{"formula": "Sr7SnB6O18", "sg": "No. 148", "case": "p-type carriers", "xc": "r2SCAN+SOC", "remark": "The holes are so heavy that they may hop rather than move in bands, which the calculation assumes", "Seebeck coefficient at 300 K and a carrier concentration of 1e+18 cm⁻³ [μV K⁻¹]": 783, "Seebeck coefficient at 300 K and a carrier concentration of 1e+19 cm⁻³ [μV K⁻¹]": 584, "Seebeck coefficient at 300 K and a carrier concentration of 1e+20 cm⁻³ [μV K⁻¹]": 386, "Seebeck coefficient at 300 K and a carrier concentration of 1e+21 cm⁻³ [μV K⁻¹]": 189}
{"formula": "Fe11Co2Pd3", "sg": "Pm-3m", "case": "(100) surface", "xc": "r2SCAN meta-GGA", "γ_surf [J/m2]": 2.2}